Calculated properties

In3Te2 (R-3m) | the Boltzmann equation for a metal (r2SCAN, scaled by Ziman's formula, with PBEsol's spin-orbit correction) | r2SCAN Ziman electron-phonon resistivity at 77 K, SOC-corrected where applicable 7.39 μΩ cm